Q: What does r2SCAN+rVV10 give for P$_{4}$S$_{3}$ (space group Pnma)?
A: The cell volume V is 681.0 Å³, the number of atoms in the cell is 28 and the volume per atom is 24.32 Å³.

Q: What does DFT-r2SCAN give for Zr$_{3}$ZnO (space group Cmcm)?
A: The cell volume V (Z = 4) is 338.8 Å³ and the volume per atom is 16.94 Å³.